## Na4Au2SbAs (space group Amm2)
r2SCAN shifted to the HSE06 gap results
long-wavelength refractive index: 3.60
ε_inf: 12.9
index of refraction at 589 nm: 3.53
Δn (long-wavelength limit): 1.605
birefringence Δn at 589 nm: 2.187
E_onset (direct absorption, α = 1/μm): 1.03 eV

## K4MnBr6 (space group R-3c)
r2SCAN+U+rVV10 shifted to the HSE06 gap results
long-wavelength refractive index: 1.71
ε_inf: 2.94
index of refraction at 589 nm: 1.74
Δn (long-wavelength limit): 0.003
birefringence Δn at 589 nm: 0.003
Abbe no.: 35

## Ac3 Fe1 Ga2 O9 (space group P-3m1, #164)
r2SCAN+U shifted to the HSE06 gap results
long-wavelength refractive index: 2.09
ε_inf: 4.38
index of refraction at 589 nm: 2.14
Δn (long-wavelength limit): 0.005
birefringence Δn at 589 nm: 0.006
Abbe no.: 35

## Br2 Fe2 I6 Ni1 (space group P-3, #147)
r2SCAN+U+rVV10 shifted to the HSE06 gap results
long-wavelength refractive index: 2.30
ε_inf: 5.28
index of refraction at 589 nm: 2.86
Δn (long-wavelength limit): 0.070
birefringence Δn at 589 nm: 0.225
E_onset (direct absorption, α = 1/μm): 2.19 eV

## Br1 Cl6 Re1 (space group C2/c, #15)
r2SCAN+rVV10 shifted to the HSE06 gap results
long-wavelength refractive index: 2.39
ε_inf: 5.71
index of refraction at 589 nm: 2.91
Δn (long-wavelength limit): 0.663
birefringence Δn at 589 nm: 1.620
E_onset (direct absorption, α = 1/μm): 1.24 eV

## BaNpTaO6 (space group P-31c)
r2SCAN shifted to the HSE06 gap results
long-wavelength refractive index: 1.94
ε_inf: 3.77
index of refraction at 589 nm: 1.99
Δn (long-wavelength limit): 0.193
birefringence Δn at 589 nm: 0.233
Abbe no.: 19

## Na5 Pa1 S5 (space group C2/m, #12)
r2SCAN shifted to the HSE06 gap results
long-wavelength refractive index: 2.06
ε_inf: 4.24
index of refraction at 589 nm: 2.18
Δn (long-wavelength limit): 0.012
birefringence Δn at 589 nm: 0.039
Abbe no.: 10

## Fe1 Mo1 O7 V1 (space group P-1, #2)
r2SCAN+U shifted to the HSE06 gap results
long-wavelength refractive index: 2.09
ε_inf: 4.36
index of refraction at 589 nm: 2.17
Δn (long-wavelength limit): 0.103
birefringence Δn at 589 nm: 0.113
Abbe no.: 17

## F6 Pd1 V1 (space group P-1, #2)
r2SCAN+U shifted to the HSE06 gap results
long-wavelength refractive index: 1.80
ε_inf: 3.23
index of refraction at 589 nm: 1.87
Δn (long-wavelength limit): 0.065
birefringence Δn at 589 nm: 0.093
Abbe no.: 12

## Cl6 Fr1 Pu2 (space group C2/m, #12)
r2SCAN+rVV10 shifted to the HSE06 gap results
long-wavelength refractive index: 2.28
ε_inf: 5.21
index of refraction at 589 nm: 1.73
Δn (long-wavelength limit): 1.300
birefringence Δn at 589 nm: 0.236
E_onset (direct absorption, α = 1/μm): 0.64 eV

## Na2 Pa1 S6 Y2 (space group C2/m, #12)
r2SCAN+rVV10 shifted to the HSE06 gap results
long-wavelength refractive index: 2.21
ε_inf: 4.88
index of refraction at 589 nm: 2.49
Δn (long-wavelength limit): 0.197
birefringence Δn at 589 nm: 0.492
E_onset (direct absorption, α = 1/μm): 1.91 eV

## Al1 Co4 Cu1 Se8 (space group F-43m, #216)
r2SCAN shifted to the HSE06 gap results
long-wavelength refractive index: 3.53
ε_inf: 12.5
index of refraction at 589 nm: 4.81
E_onset (direct absorption, α = 1/μm): 1.87 eV
calculated onset–gap separation (E_onset − E_gap): 0.77 eV
E_onset (direct absorption, α = 10/μm): 1.94 eV